First-principles data

According to r2SCAN, K4CuNp3O12 [I4/mmm] has a NN Np–O separation of 1.88 Å, a NN Cu–O separation of 2.14 Å and a NN K–O separation of 2.94 Å.
At the r2SCAN+U level, triclinic Sr3Ca5Mn8O21 [P1, #1] shows a net spin moment of 0.8 μB/atom.
According to r2SCAN, tetragonal YAu8 [I4/mmm, #139] has an Y 4d PDOS at E_F (states/eV/Y atom) of 0.54 and an Au 5d PDOS at E_F (states/eV/Au atom) of 0.092.
At the r2SCAN shifted to the HSE06 gap level, monoclinic Na5OsO6 [C2/m, #12] shows an E_onset (direct absorption, α = 10/μm) of 1.50 eV and a theoretical maximum power conversion efficiency of a 0.5 μm thick solar cell from direct absorption of 23.4 %.
According to r2SCAN, hexagonal Ti5PtSb3 [P63/mcm, #193] has a ρ × λ (worst axis) of 31.5 ×10⁻¹⁶ Ω m².
According to r2SCAN + spin-orbit coupling, p-type conduction in cubic Sr4P2Te [Fd-3m, #227] has a thermopower at 300 K for a doping level of 1e+18 cm⁻³ of 718 μV/K, a thermopower at 300 K for a doping level of 1e+19 cm⁻³ of 520 μV/K, a thermopower at 300 K for a doping level of 1e+20 cm⁻³ of 321 μV/K and a thermopower at 300 K for a doping level of 1e+21 cm⁻³ of 120 μV/K.
At the r2SCAN level, orthorhombic TiRhAs [Pnma, #62] shows a ΔH_f of -1.0 eV per atom.
According to r2SCAN, Y2Ni4Ge3P [P4mm] has a shear modulus μ of 64.6 GPa, a tensile modulus of 167 GPa, a Poisson's ratio (μ) of 0.29, a density ρ of 7.14 g cm⁻³, a bulk modulus under hydrostatic loading of 135 GPa and a Ranganathan–Ostoja-Starzewski anisotropy index of 0.24.
At the PBEsol level, hexagonal Y2MnGa3 [P63/mmc, #194] shows a net spin moment of 0.4 μB/atom.
According to vdW-DF2, tetragonal ordered FeSi0.5Ge0.5 [P4/mmm, #123] has a volume per atom of 12 Å^3/atom.
At the r2SCAN+U level, gadolinite-(Y) (Y2Be2FeSi2O10) shows an Y 4d electron count per atom (filled states) of 1.1, a centre of gravity of the occupied Y 4d states with respect to the top of the valence band of -4.42 eV, a Fe 3d electron count per atom (filled states) of 6.2, a centre of gravity of the occupied Fe 3d states with respect to the top of the valence band of -3.04 eV, a Si 3p electron count per atom (filled states) of 0.9 and a centre of gravity of the occupied Si 3p states with respect to the top of the valence band of -6.00 eV.
According to HISS, NiMoP2 [P63/mmc] has a calculated band-gap energy of 0.0 eV.
At the r2SCAN level, anti-CdI2-type dititanium oxide shows a Drude plasma frequency of 3.79 eV, an rms band velocity at the Fermi level of 4.64 ×10⁵ m/s, an electrical resistivity times electron MFP of 16.3 ×10⁻¹⁶ Ω m², a ħω_p,min of 3.19 eV, a ħω_p (max) of 4.76 eV and a resistivity × MFP along the best axis of 11.4 ×10⁻¹⁶ Ω m².
At the r2SCAN level, P2O5 [Fdd2] (at 600 K) shows a median group velocity of heat-carrying phonons along the direction of highest thermal conductivity of 2.4 km/s.
At the r2SCAN level, orthorhombic Mg2Ni3Si2 [Pmma, #51] (remark: metallic, and in good metals electrons carry most of the heat) shows a ratio of bulk to shear moduli (K/G) of 1.55, a compressional wave velocity of 6.02 km/s, a transverse wave speed c_T of 3.54 km/s, a Debye velocity of 3.93 km/s, a Debye temperature θ_D of 484 K and a minimum lattice thermal conductivity κ_min of 1.2 W/m-K.
According to Meep, on r2SCAN, orthorhombic Ho3TlS [Pnma, #62] has a wire-grid PER at 365 nm of 16.7 dB and a TM transmittance of the wire-grid polarizer at 365 nm of 64 %.